Simulation summary

[DFT-r2SCAN] La-Ni-Pd-Al compound LaNiPdAl (space group #164): La 5d PDOS at EF (states/eV/La atom) = 0.63, La 4f PDOS at EF (states/eV/La atom) = 0.083, Ni 3d PDOS at EF (states/eV/Ni atom) = 0.39, Pd 4d PDOS at EF (states/eV/Pd atom) = 0.13, Al 3p PDOS at EF (states/eV/Al atom) = 0.54
[G0W0 from HSE06] monoclinic cupric oxide: spin-conserving Eg^dir (G0W0/HSE06) = 3.44 eV, CBM spin splitting ΔE_CBM (G₀W₀/HSE06) = 0.00 eV, QP energy gap Eg from HSE06-based G0W0 = 3.30 eV, valence band edge spin splitting (HSE06+G0W0) = 0.00 eV
[r2SCAN+rVV10] manganese gallium tin sulfide MnGaSn₂S₅ (space group #36), Mössbauer hyperfine parameters of 119Sn: ⟨δ⟩ relative to CaSnO₃ or SnO₂ = 3.54 mm/s
[DFT-r2SCAN] Zr3CoAl3Ge2 (space group P-62m): mean interband ε″ (800–2500 nm) = 25
[DFT-r2SCAN] calcium rhodium zinc arsenide Ca₂Rh₄ZnAs₃ (space group #115): stiffness coefficient c11 = 167 GPa, stiffness coefficient c12 = 98.1 GPa, stiffness coefficient c13 = 116 GPa, stiffness coefficient c33 = 188 GPa, stiffness coefficient c44 = 41.7 GPa, stiffness coefficient c66 = 47.3 GPa
[r2SCAN+rVV10] Cmcm Ta3N5(110) on Cm AlGa3N4(010) [wurtzite (11-20)]: work of separation W_sep = 1.78 J/m², closest atomic contact across the interface = 1.93 Å, interface dipole barrier = -0.429 eV
[PBEsol+SOC] Rb3OsO4 (space group I4/mmm) (remark: doubtful: so small a gap may close between the k-points): theoretical band gap Eg = 0.07 eV
[DFT-r2SCAN] potassium strontium actinium oxide K₃SrAc₂O₆ (space group #12): minimum actinium–oxygen bond distance d_min = 2.45 Å, minimum strontium–oxygen bond distance d_min = 2.53 Å, minimum potassium–oxygen bond distance d_min = 2.80 Å
[DFT-r2SCAN] Rh-Pd-In compound Rh₄PdIn₅ (space group #123): electron occupation of the 4d subshell per rhodium atom = 8.5, occupied Rh 4d band centre relative to EF = -2.52 eV, electron occupation of the 4d subshell per palladium atom = 9.4, occupied Pd 4d band centre relative to EF = -3.42 eV, electron occupation of the 5s subshell per indium atom = 0.9, occupied In 5s band centre relative to EF = -7.02 eV
[r2SCAN with spin–orbit coupling] ammonium hexachloroplatinate (space group #225): valence-band spin splitting = 0.00 meV, valence-band linear Rashba/Dresselhaus spin-splitting coefficient = 0.00 eV Å, spin-splitting energy ΔE (CB) = 0.00 meV, spin-splitting coefficient αCB = 0.00 eV Å
[DFT-r2SCAN] HfSnSi₂O₇ (space group #5), excess electron self-trapped as a small polaron: trapping energy = 1.31 eV, level position below the CBM = 2.72 eV, structural distortion energy ΔE_dist = 1.37 eV, hopping barrier = 0.52 eV
[rev-vdW-DF2] Y-Mn-Co compound YMnCo₄ (space group #216), Mn-site Re (Re_Mn), 1 out of 4: DOS within ~0.4 eV of EF = 1.258 states/eV per atom, spin polarisation near the Fermi level = -47.77 %, largest single-site spin moment (m_max) = 3.582 μ_B
[DFT-r2SCAN] magnesium manganese sulfide Mg₃MnS₄ (space group #13), for T = 600 K: lattice contribution to the thermal conductivity parallel to a = 2.9 W m-1 K-1, κL,b = 2.9 W m-1 K-1, c-axis lattice thermal conductivity = 2.9 W m-1 K-1
[DFT-r2SCAN] rhodium zinc silicide Rh₆Zn₅Si (space group #71): atomic volume = 13.1 A^3/atom
[r2SCAN+rVV10] film of Cmcm VB(010) on Pn3̄m Cu₂O(110): closest atomic contact across the interface = 1.78 Å, interface dipole barrier = -0.171 eV
[MACE-MPA-0 (machine-learned potential)] ordered Mg₀.₄Cd₀.₆S₀.₆Se₀.₄ (space group #44), -0.5% axial strain in the [001] direction: energy relative to the unstrained structure = 0.047 meV atom⁻¹, uniaxial stress σ (positive in tension) = -0.113 GPa